Within rigid-ion Morse (force field), GeSiO$_{4}$ [Pnc2] is found to have a volume of the unit cell of 109.1 Å³ and a number of formula units Z of 2.
Within r2SCAN+rVV10, LaVS4 [P4/nbm] is found to have a volume of the unit cell (12 atoms) of 280.7 Å³ and a volume per atom of 23.39 Å³.
Within vdW-DF3-opt2, HfTi3N2 [Imma] is found to have a volume of the unit cell of 311.7 Å³ and a number of formula units Z of 4.
Co3Ni2Cu2 [C2/m] was studied in MACE-MPA-0 (machine-learned potential), where its volume of the unit cell (Z = 2) equals 157.4 Å³.
Within PET-OMat-S (machine-learned potential), Ag3Cu3SnSb [Pmm2] is found to have a volume of the unit cell of 138.8 Å³ and a number of atoms in the cell of 8.
BaSrLaFeO$_{6}$ [F-43m] was studied in TM (remark: not the ground state), where its volume of the unit cell (40 atoms) equals 578.3 Å³.
Within PBE, AuGaBi [P4/nmm] is found to have a volume of the unit cell of 149.5 Å³ and a number of atoms in the cell of 6.
Within PBEsol, La$_{2}$SbBi [R-3m] is found to have a volume of the unit cell (hexagonal axes, 12 atoms) of 412.2 Å³.
Nb$_{5}$Fe [P4/mmm] was studied in HSE06, where its volume of the unit cell equals 102.4 Å³ and its number of formula units Z equals 1.
Nb$_{3}$Sb$_{2}$ [R-3m] was studied in PET-OMat-S (machine-learned potential), where its volume of the unit cell (hexagonal axes, 30 atoms) equals 648.1 Å³.
Within SevenNet-0 (machine-learned potential), fergusonite YNbO4 [C2/c] is found to have a volume of the unit cell of 306.9 Å³ and a number of formula units Z of 4.
Hf$_{3}$TiO$_{8}$ [P-4m2] was studied in PBEsol, where its volume of the unit cell equals 126.3 Å³, its number of formula units Z equals 1 and its volume per atom equals 10.52 Å³.
Hf$_{5}$FeSb$_{2}$ [I4/mcm] was studied in r²SCAN, where its volume of the unit cell equals 656.0 Å³ and its number of formula units Z equals 4.
FeZn$_{2}$Al$_{3}$Ga$_{3}$ [P-62m] was studied in PET-OMat-S (machine-learned potential), where its volume of the unit cell equals 140.7 Å³, its number of formula units Z equals 1 and its volume per atom equals 15.63 Å³.
ZrErSbO₅ [Pca2₁, No. 29] was studied in r2SCAN+rVV10, where its volume of the unit cell (32 atoms) equals 497.0 Å³.
rock-salt TiN [Fm-3m] was studied in r²SCAN, where its volume of the unit cell (8 atoms) equals 76.18 Å³.
InAlPSb [R3m] was studied in PBE, where its volume of the unit cell (hexagonal axes) equals 338.6 Å³ and its number of formula units Z equals 3.
Within PBEsol, PbCd$_{4}$SeTe$_{4}$ [Fmmm] is found to have a volume of the unit cell (Z = 4) of 1090 Å³.
Within GFN1-xTB (tight binding), SnSi$_{5}$ [P-3m1] is found to have a volume of the unit cell of 280.8 Å³, a number of formula units Z of 2 and a volume per atom of 23.40 Å³.
Within PET-OMAD-S (machine-learned potential), AlN [F-43m] is found to have a volume of the unit cell (Z = 4) of 83.97 Å³.
AlNbC$_{2}$ [P4/mmm] was studied in LDA, where its volume of the unit cell (4 atoms) equals 41.02 Å³.
Within PET-OMAD-S (machine-learned potential), BaCaZr2O6 [Cmmm] is found to have a volume of the unit cell of 278.4 Å³ and a number of formula units Z of 2.
Within r²SCAN, La$_{2}$BiF$_{2}$Cl [P4mm] is found to have a volume of the unit cell (Z = 1) of 136.6 Å³ and a volume per atom of 22.76 Å³.
Within SCAN, wurtzite InN [P63mc] is found to have a volume of the unit cell of 62.08 Å³ and a number of atoms in the cell of 4.
Within r²SCAN, CoInCrS$_{4}$ [Imma] is found to have a volume of the unit cell (Z = 4) of 539.0 Å³.
Lu$_{3}$Zr [Pm-3m] was studied in PBEsol, where its volume of the unit cell equals 102.1 Å³ and its number of atoms in the cell equals 4.
LiCa$_{2}$PtN$_{2}$ [Pmmm] was studied in PBEsol, where its volume of the unit cell equals 96.12 Å³ and its number of formula units Z equals 1.
Within r²SCAN, Sr4FeO6 [R-3c] is found to have a volume of the unit cell (hexagonal axes) of 959.6 Å³ and a number of formula units Z of 6.
Within PET-OMat-S (machine-learned potential), hexagonal Ni$_{3}$Sn is found to have a volume of the unit cell of 103.2 Å³, a number of formula units Z of 2 and a volume per atom of 12.90 Å³.
Within r²SCAN, Sc5MgAl3 [P63/mcm] is found to have a volume of the unit cell of 377.3 Å³, a number of formula units Z of 2 and a volume per atom of 20.96 Å³.
Within PBE, Ba7Ag4Ge6 [Cmmm] is found to have a volume of the unit cell (Z = 2) of 1070 Å³.
Sr$_{2}$RhMnN [P4/mmm] was studied in r²SCAN, where its volume of the unit cell (Z = 1) equals 112.3 Å³.